Calculated properties

Within r2SCAN+rVV10 with independent particles and r2SCAN+rVV10's gap, Na3AlP2 (Ibam) is found to have an ε∞ (IPA) of 6.44 and a spread in the absorption edge across light polarizations of 0.18 eV. Within r2SCAN+rVV10 with independent particles and HSE06's gap, Cs4ZrTe3Se (P21/m) is found to have an ε∞ (IPA) of 4.64, an Abbe value of 7.4, a spread in the absorption edge across light polarizations of 0.13 eV, a maximum theoretical power conversion efficiency (PCE) of a solar absorber layer 500 nm thick of 3.4 % and a linear absorption coefficient at a wavelength of 589 nm of 0.00 per μm. Within r2SCAN with independent particles and G0W0's gap, antifluorite Mg2Ge is found to have an ε∞ (IPA) of 12.55 and a spread in the absorption edge across light polarizations of 0.00 eV. As measured, Mg2Ge (Fm-3m) has an electronic permittivity of 13.9. Within r2SCAN with independent particles and HSE06's gap, InGaTeO6 (P312) (gap: HSE06, wavelength: 1064, thickness: 500) is found to have an ε∞ (IPA) of 3.88. Within r2SCAN+rVV10 with independent particles and HSE06's gap, Te3 Y2 (Pnma) (gap: HSE06, wavelength: 589, thickness: 500) is found to have an ε∞ (IPA) of 10.71. Hf1 Sn1 Te4 (Cmc21) was studied in r2SCAN+rVV10 with independent particles and r2SCAN+rVV10's gap, where its ε∞ (IPA) equals 14.08 and its spread in the absorption edge across light polarizations equals 0.23 eV. In2 Te4 Zn1 (I-42m) was studied in r2SCAN+rVV10 with independent particles and r2SCAN+rVV10's gap, where its ε∞ (IPA) equals 9.28 and its spread in the absorption edge across light polarizations equals 0.31 eV. β-CdIn2Se4 (I-4) was studied in r2SCAN+rVV10 with independent particles and r2SCAN+rVV10's gap, where its ε∞ (IPA) equals 7.21 and its spread in the absorption edge across light polarizations equals 0.11 eV. Within an independent-particle absorption spectrum (r2SCAN+rVV10, shifted to HSE06's gap), Ag1 Li1 O4 S1 (I-4) is found to have an ε∞ (IPA) of 2.79, an Abbe value of 66.1, a spread in the absorption edge across light polarizations of 0.35 eV and a calculated absorption onset relative to the band gap of 1.08 eV. As2 Ba1 O8 Ti1 (C2/m) was studied in r2SCAN with independent particles and HSE06's gap, where its ε∞ (IPA) equals 3.35, its Abbe value equals 31.0, its spread in the absorption edge across light polarizations equals 0.28 eV and its linear absorption coefficient at a wavelength of 589 nm equals 0.00 per μm. Within r2SCAN+rVV10 with independent particles and HSE06's gap, vacancy-ordered double perovskite Cs2PtBr6 (gap: HSE06, wavelength: 589, thickness: 500) is found to have an ε∞ (IPA) of 4.33. C1 Cd1 Cl1 Lu1 (P-3m1) was studied in r2SCAN+D4 with independent particles and r2SCAN+D4's gap, where its ε∞ (IPA) equals 7.73 and its spread in the absorption edge across light polarizations equals 0.22 eV. Br6 In3 Li1 (Fm-3m) was studied in an independent-particle absorption spectrum (r2SCAN+rVV10, shifted to HSE06's gap), where its ε∞ (IPA) equals 4.49, its Δn(ω→0) in the IPA equals 0.000, its long-wavelength refractive index (IPA) equals 2.12, its Abbe value equals 15.5, its spread in the absorption edge across light polarizations equals 0.00 eV and its calculated absorption onset relative to the band gap equals 0.82 eV. Within r2SCAN+rVV10 with independent particles and r2SCAN+rVV10's gap, Au1 Rb1 (Cmcm) is found to have an ε∞ (IPA) of 11.90 and a spread in the absorption edge across light polarizations of 0.67 eV. Ca1 Ge1 Mg1 (P4/nmm) was studied in r2SCAN with independent particles and G0W0's gap, where its ε∞ (IPA) equals 14.08 and its spread in the absorption edge across light polarizations equals 0.75 eV. Within r2SCAN+rVV10 with independent particles and HSE06's gap, C3 N4 (P-6m2) is found to have an ε∞ (IPA) of 4.11, a maximum theoretical power conversion efficiency (PCE) of a solar absorber layer 500 nm thick of 3.7 % and a linear absorption coefficient at a wavelength of 589 nm of 0.00 per μm. F10 Na4 Sn3 (C2/c) was studied in r2SCAN with independent particles and HSE06's gap, where its ε∞ (IPA) equals 2.53, its Abbe value equals 21.6, its spread in the absorption edge across light polarizations equals 0.08 eV and its linear absorption coefficient at a wavelength of 589 nm equals 0.00 per μm. Nb2 Se6 Sr1 W1 (P-62m) was studied in r2SCAN+rVV10 with independent particles and r2SCAN+rVV10's gap, where its ε∞ (IPA) equals 11.10 and its spread in the absorption edge across light polarizations equals 0.65 eV. I1 In1 (Pm-3m) was studied in r2SCAN+rVV10 with independent particles and HSE06's gap, where its ε∞ (IPA) equals 8.01, its spread in the absorption edge across light polarizations equals 0.00 eV, its maximum theoretical power conversion efficiency (PCE) of a solar absorber layer 30 nm thick equals 4.8 % and its linear absorption coefficient at a wavelength of 589 nm equals 3.54 per μm. Measurements on I1 In1 (Cmcm) find an electronic permittivity of 7.7. Within r2SCAN+rVV10 with independent particles and r2SCAN+rVV10's gap, CsAuO2 (Cmcm) is found to have an ε∞ (IPA) of 4.11 and a spread in the absorption edge across light polarizations of 1.03 eV. As2 Hg1 K4 (R-3m) was studied in an independent-particle absorption spectrum (r2SCAN, shifted to HSE06's gap), where its ε∞ (IPA) equals 5.50, its spread in the absorption edge across light polarizations equals 0.18 eV and its calculated absorption onset relative to the band gap equals 0.68 eV. Ir1 O4 V1 (P21) (gap: HSE06, wavelength: 589, thickness: 500) was studied in r2SCAN+rVV10 with independent particles and HSE06's gap, where its ε∞ (IPA) equals 12.70. LiMoO2(AsO4) (Pna21) was studied in r2SCAN with independent particles and HSE06's gap, where its ε∞ (IPA) equals 3.50, its Abbe value equals 25.9, its spread in the absorption edge across light polarizations equals 0.08 eV and its linear absorption coefficient at a wavelength of 589 nm equals 0.00 per μm. half-Heusler TiPtSn was studied in an independent-particle absorption spectrum (r2SCAN, shifted to HSE06's gap), where its ε∞ (IPA) equals 16.27, its Δn(ω→0) in the IPA equals 0.000, its long-wavelength refractive index (IPA) equals 4.03, its spread in the absorption edge across light polarizations equals 0.00 eV and its calculated absorption onset relative to the band gap equals 0.87 eV.